According to r2SCAN meta-GGA, MgNiO2(OH)2 [#6] (nonmagnetic calculation) has a bulk modulus B of 145 GPa.

According to r2SCAN+U, NiTcO3 [R-3] has a density of 6.51 g/cm³ and a formation energy with respect to competing phases of 28 meV atom⁻¹.

At the HSE (25% exact exchange, 33% in cubic BN) defect energies in mass action level, boron-doped diamond (C) with [B] = 10^19.6 cm⁻³ grown at 1700 °C shows a log10 of the free hole concentration p in cm⁻³ of 18.03, a log₁₀(solubility/cm⁻³) of 19.82 and a dopant chemical potential relative to saturation of -0.161 eV.

At the r2SCAN meta-GGA level, Rb4Au2Te [I4/mmm] shows an enthalpy of formation of -0.7 eV atom⁻¹.

According to r2SCAN meta-GGA, Ca2Co4GaSi3 [#99] has a magnetic moment of 0.0 μB/atom.

At the r2SCAN meta-GGA level, LiMnAlAs2 [#115] shows a maximum magnetic moment on an individual atom of 3.90 μB, a saturation magnetization of 0.00 T and a lowest energy among non-FM spin configurations, referenced to FM of -235.2 meV per magnetic atom.

At the rev-vdW-DF2 level, VTiC [#160] shows an enthalpy of formation of -0.6 eV atom⁻¹.

At the r2SCAN+rVV10 level, Li2ZrF6 [P-31m] shows a G of 44 GPa and a Young's modulus of 109 GPa.

At the r2SCAN meta-GGA level, a (110) thin film of CoCuAl2 (thickness ≈ 10 Å, Sn substituted for the outermost Al) shows a vacuum work function of 4.1 eV.

According to DFT-LDA, YCu [#221] has a DOS within ~0.2 eV of EF of 0.573 states/eV per atom and an average Fermi velocity of 5.943 10⁵ m/s.

At the PET-OMAD, quasi-harmonic to first order (on a structure that the potential relaxed and DFT didn't) level, CaPtAs [#109] shows an αL (directional avg., 300 K, ML potential) of 15.8 ppm/°C, an axial thermal expansivity along a at T = 300 K using a machine-learned force field of 7.1 ppm/°C, a b-axis CTE at 300 K (ML potential) of 7.1 ppm/°C and a thermal expansion coefficient along the c axis at 300 K from a machine-learned potential of 33.2 ppm/°C.

According to PET-OMAD-S (machine-learned potential), B2 RhAl [Pm-3m] (at 6 GPa) (remark: without LO-TO splitting) has a maximum zone-center phonon frequency (no LO-TO splitting) of 300 cm⁻¹.